La2In(001) surface (Pnma, No. 62) (14.6 Å film) was studied in BLYP, where its workfunction equals 2.28 eV.
Within r²SCAN+rVV10 shifted to the HSE06 gap, La3ZnAlSe7 (P63, No. 173) is found to have a real part of the refractive index at 589 nm with the electric field perpendicular to c of 2.89 and a RI at 589 nm (along c) of 2.75.